formula  space group  method  volume of the unit cell (16 atoms) [Å³]
Co₂Ni₂GeSi₃  Amm2  DFT (PBEsol)  183.5